formula & symmetry & theory & result \\
\hline
PbVF5 & I4/m & r2SCAN+U & number of electrons in occupied 2p states per F atom 5.6; F 2p-band center vs. VBM (occupied states) -5.03 eV \\
Li2HgS2 & C2/m & DFT-r2SCAN & number of electrons in occupied 5d states per Hg atom 9.9; Hg 5d-band center vs. VBM (occupied states) -6.33 eV; number of electrons in occupied 3p states per S atom 5.2; S 3p-band center vs. VBM (occupied states) -1.50 eV \\
LuTiGe & P4/nmm & DFT-r2SCAN & number of electrons in occupied 4s states per Ge atom 1.3; centroid of the occupied Ge 4s PDOS (E_F = 0) -8.88 eV; number of electrons in occupied 4p states per Ge atom 3.3; centroid of the occupied Ge 4p PDOS (E_F = 0) -2.65 eV \\
SrAgGaSn2 & I-4m2 & DFT-r2SCAN & number of electrons in occupied 5s states per Sn atom 1.4; centroid of the occupied Sn 5s PDOS (E_F = 0) -7.91 eV; number of electrons in occupied 5p states per Sn atom 3.2; centroid of the occupied Sn 5p PDOS (E_F = 0) -3.02 eV \\
Mg3NiRu2Sn3 & P-62m & DFT-r2SCAN & number of electrons in occupied 3d states per Ni atom 9.1; centroid of the occupied Ni 3d PDOS (E_F = 0) -1.67 eV; number of electrons in occupied 4d states per Ru atom 7.8; centroid of the occupied Ru 4d PDOS (E_F = 0) -1.90 eV; number of electrons in occupied 5s states per Sn atom 1.5; centroid of the occupied Sn 5s PDOS (E_F = 0) -7.91 eV \\
C14H11Cl2NO & P-1 & r2SCAN+rVV10 & number of electrons in occupied 2p states per N atom 3.7; N 2p-band center vs. VBM (occupied states) -5.61 eV; number of electrons in occupied 3p states per Cl atom 5.1; Cl 3p-band center vs. VBM (occupied states) -3.98 eV \\
TlSO2Br & Pmmn & r2SCAN+rVV10 & number of electrons in occupied 4p states per Br atom 5.4; Br 4p-band center vs. VBM (occupied states) -1.56 eV; number of electrons in occupied 2p states per O atom 4.7; O 2p-band center vs. VBM (occupied states) -4.34 eV \\
Ca6ZrSe8 & Fm-3m & r2SCAN+rVV10 & number of electrons in occupied 4d states per Zr atom 2.5; number of electrons in occupied 4p states per Se atom 5.2; Se 4p-band center vs. VBM (occupied states) -1.68 eV \\
C10H12CuN8S2 & P21/c & r2SCAN+rVV10 & number of electrons in occupied 3d states per Cu atom 9.3; Cu 3d-band center vs. VBM (occupied states) -2.55 eV; number of electrons in occupied 2p states per C atom 2.6; C 2p-band center vs. VBM (occupied states) -5.51 eV; number of electrons in occupied 2p states per N atom 3.5; N 2p-band center vs. VBM (occupied states) -4.95 eV \\
CaRu2O6 & Pnma & DFT-r2SCAN & number of electrons in occupied 4d states per Ru atom 5.6; Ru 4d-band center vs. VBM (occupied states) -4.58 eV; number of electrons in occupied 2p states per O atom 4.9; O 2p-band center vs. VBM (occupied states) -3.77 eV \\
La2Ni4Zn5 & Fmmm & DFT-r2SCAN & number of electrons in occupied 3d states per Zn atom 10; centroid of the occupied Zn 3d PDOS (E_F = 0) -7.37 eV \\
Ti3GaN & P4/mbm & DFT-r2SCAN & number of electrons in occupied 2p states per N atom 4.2; centroid of the occupied N 2p PDOS (E_F = 0) -5.48 eV \\
Fe3Pt4Cu2 & C2/m & DFT-r2SCAN & number of electrons in occupied 3d states per Fe atom 6.5; centroid of the occupied Fe 3d PDOS (E_F = 0) -3.57 eV; number of electrons in occupied 5d states per Pt atom 9.1; centroid of the occupied Pt 5d PDOS (E_F = 0) -3.75 eV; number of electrons in occupied 3d states per Cu atom 9.7; centroid of the occupied Cu 3d PDOS (E_F = 0) -2.79 eV \\
In6ReO12 & R-3 & DFT-r2SCAN & number of electrons in occupied 2p states per O atom 4.9; O 2p-band center vs. VBM (occupied states) -4.16 eV \\
LaCu2Si2 & I4/mmm & DFT-r2SCAN & number of electrons in occupied 5d states per La atom 2.4; centroid of the occupied La 5d PDOS (E_F = 0) -2.84 eV; number of electrons in occupied 4f states per La atom 0.2; centroid of the occupied La 4f PDOS (E_F = 0) -2.08 eV; number of electrons in occupied 3d states per Cu atom 9.7; centroid of the occupied Cu 3d PDOS (E_F = 0) -3.56 eV \\
C13H19AlCl2N2 & C2/c & r2SCAN+rVV10 & number of electrons in occupied 2p states per C atom 2.9; C 2p-band center vs. VBM (occupied states) -4.54 eV; number of electrons in occupied 3p states per Cl atom 5.5; Cl 3p-band center vs. VBM (occupied states) -2.55 eV \\